Computed values

When the Sc 2p3/2 XPS peak of BaCuScSe<sub>3</sub> (barium copper scandium selenide) (space group Cmcm) is calculated with HSE06, the binding energy with respect to the top of the valence band is 399.87 eV.

When the Sn 3d XPS peak of SnZn<sub>2</sub>SiAs<sub>4</sub> (space group I-4) (reference: white tin, in space group 141) is calculated with r2SCAN, the binding energy with respect to the top of the valence band is 485.51 eV, the binding energy shift ΔE<sub>B</sub> is 0.61 eV, the initial-state shift is 0.05 eV and the final-state contribution to the CLS is 0.56 eV.